Calculations on O9 Y1 Zr4 (P1) with r²SCAN yield an Y 4d orbital occupancy per atom of 1.2, an occupied Y 4d band center relative to the valence band maximum of -6.82 eV, a Zr 4d orbital occupancy per atom of 1.8, an occupied Zr 4d band center relative to the valence band maximum of -6.84 eV, an O 2p orbital occupancy per atom of 4.9 and an occupied O 2p band center relative to the valence band maximum of -6.25 eV.